{"compound": "CaTiP2O6", "space_group": "P-1", "method": "r2SCAN+U", "net magnetic moment [μB/formula unit]": 0.00}
{"compound": "Ti2VSn", "space_group": "P4/mmm", "method": "DFT-r2SCAN", "net magnetic moment [μB/formula unit]": 0.00}